Calculated properties

- VZnSn4 (No. 124): r²SCAN relative change in magnetic moment per unit volumetric strain, (dM/M)/(dV/V) 3.43, bulk modulus (K) 60.8 GPa